First-principles data

| compound | space group | method | C_V/V (r2SCAN+U, harmonic, T = 298 K) [MJ/(m³·K)] |
|---|---|---|---|
| LiZnCoF6 | P42nm | derived from harmonic phonons (r2SCAN+U, with PBEsol+U's Born charges) | 3.20 |
| Li4WO5 | Cc | r2SCAN+U | 3.47 |
| rocksalt nickel oxide | - | derived from harmonic phonons (r2SCAN+U, with PBE+U's Born charges) | 3.65 |